First-principles data

Within r2SCAN, orthorhombic MnReSc (Imma, no. 74) is found to have a volume of the unit cell (Z = 4) of 195.6 Å³ and a volume per atom of 16.30 Å³.

Within PBEsol, cubic Be2CoMn (Fm-3m, no. 225) is found to have a cell volume V (Z = 4) of 144.5 Å³.

Within r2SCAN, rhombohedral B2PbS6Sr (R-3, no. 148) is found to have a volume of the unit cell (hexagonal axes) of 718.4 Å³ and a number of atoms in the cell of 30.

rhombohedral BrClGa2O6 (R3m, no. 160) was studied in HSE06, where its volume of the unit cell (hexagonal axes) equals 551.6 Å³ and its number of formula units Z equals 3.

Within r²SCAN+U, orthorhombic BiFe2O8Sb (Imm2, no. 44) is found to have a conventional cell volume of 278.6 Å³ and a number of formula units Z of 2.

orthorhombic CHfN3Zr3 (Amm2, no. 38) was studied in PBE, where its cell volume (Z = 2) equals 196.1 Å³ and its volume per atom equals 12.26 Å³.

triclinic GaIn2Se3 (P1, no. 1) was studied in PET-MAD-S 1.6+D3(BJ) (machine-learned potential), where its cell volume (12 atoms) equals 330.6 Å³ and its volume per atom equals 27.55 Å³.

monoclinic BaCO3 was studied in PBEsol, where its conventional cell volume equals 153.7 Å³ and its number of atoms in the cell equals 10.